First-principles data

With r2SCAN+rVV10, we obtain for Fe2HfSe4 in P4122 a unit cell volume (Z = 4) of 621.3 Å³. With GFN1-xTB (tight binding), we obtain for B2PN in Pmc21 a unit cell volume (Z = 2) of 70.36 Å³. Calculations on HgTiTeO6 in R3 with r²SCAN yield a unit cell volume (hexagonal axes, 27 atoms) of 330.5 Å³. Calculations on Ti3Sn2B4 in Immm with r²SCAN yield a unit cell volume of 239.2 Å³, a number of atoms in the cell of 18 and a volume per atom of 13.29 Å³. Calculations on RbYIn2Br6 in R3 with HSE yield a unit cell volume (hexagonal axes, 30 atoms) of 1230 Å³ and a volume per atom of 41.01 Å³. Calculations on Be3CoO4 in I-42m with r2SCAN+U yield a unit cell volume (16 atoms) of 127.7 Å³. With MACE-MPA-0 (machine-learned potential), we obtain for Al4NP2As in Cm a unit cell volume (16 atoms) of 292.0 Å³ and a volume per atom of 18.25 Å³. Calculations on FeCo3Ga2 in P4/mmm with r²SCAN (remark: doubtful) yield a unit cell volume of 69.80 Å³ and a number of atoms in the cell of 6. Calculations on BiScO3 in R3m with PET-OMat-S (machine-learned potential) yield a unit cell volume (hexagonal axes) of 226.8 Å³ and a number of atoms in the cell of 15. With HSE, we obtain for Hf8FeCoZn2 in I4/mmm a unit cell volume of 458.9 Å³ and a number of formula units Z of 2. With optB88-vdW, we obtain for Cs2ZnF5 in P4/mmm a unit cell volume (8 atoms) of 168.1 Å³. With r2SCAN+rVV10, we obtain for Ru3Bi5 in P2_1/m a unit cell volume (Z = 10) of 2098 Å³. With PET-OMat-S (machine-learned potential), we obtain for Pb4Se3Te in C2/m a unit cell volume of 500.9 Å³ and a number of formula units Z of 2. With PET-OMAD-S (machine-learned potential), we obtain for α′-Ag3In in Pm-3m a unit cell volume of 71.02 Å³, a number of formula units Z of 1 and a volume per atom of 17.76 Å³. With vdW-DF3-opt2, we obtain for NbO2 in Fm-3m a unit cell volume of 123.2 Å³ and a number of atoms in the cell of 12. Calculations on V4GaSi in P4/mmm with GGA-PBEsol yield a unit cell volume of 78.39 Å³ and a number of atoms in the cell of 6. With r²SCAN, we obtain for KTi2SbO6 in P-3 a unit cell volume (Z = 2) of 304.0 Å³ and a volume per atom of 15.20 Å³. Calculations on LaAuAsH in P3m1 with PBEsol+D3(BJ) yield a unit cell volume of 69.08 Å³, a number of atoms in the cell of 4 and a volume per atom of 17.27 Å³. Calculations on GeSb2Se2Te2 in R-3m with r²SCAN yield a unit cell volume (hexagonal axes) of 573.0 Å³ and a number of atoms in the cell of 21. With Tersoff (force field), we obtain for Si3C in R3m a unit cell volume (hexagonal axes) of 173.5 Å³ and a number of formula units Z of 3. Calculations on CsAuSe4 in C2/m with r2SCAN+rVV10 yield a unit cell volume (12 atoms) of 362.2 Å³. Calculations on InAu2Bi in P1 with PET-OMAD-S (machine-learned potential) yield a unit cell volume of 88.60 Å³ and a number of atoms in the cell of 4. With MACE-MPA-0 (machine-learned potential), we obtain for CuIn3 in Immm a unit cell volume (8 atoms) of 185.4 Å³ and a volume per atom of 23.18 Å³. With r2SCAN+rVV10, we obtain for KPd2Se3 in P-3m1 a unit cell volume of 301.0 Å³ and a number of atoms in the cell of 12. With r²SCAN, we obtain for SrSm2S2F4 in I4/mmm a unit cell volume (18 atoms) of 302.4 Å³. With GGA-PBEsol, we obtain for CaIrO3 in P6_322 a unit cell volume of 133.3 Å³ and a number of atoms in the cell of 10. With r²SCAN, we obtain for HfSiO4 in I4_1md a unit cell volume of 244.5 Å³ and a number of atoms in the cell of 24. Calculations on MgTiRhPd in F-43m with r²SCAN yield a unit cell volume of 240.8 Å³ and a number of formula units Z of 4. With SevenNet-0+D3(BJ) (machine-learned potential), we obtain for ScInSe3 in P2/m a unit cell volume (10 atoms) of 287.1 Å³. With r2SCAN+rVV10, we obtain for Tl9HoTe6 in I4/m a unit cell volume of 1038 Å³, a number of formula units Z of 2 and a volume per atom of 32.43 Å³. With GGA-PBE, we obtain for NaBiSe2 in P3m1 a unit cell volume (4 atoms) of 137.5 Å³. Calculations on Tl2Mn2O7 in Fd-3m with r2SCAN+U yield a unit cell volume (Z = 8) of 975.9 Å³.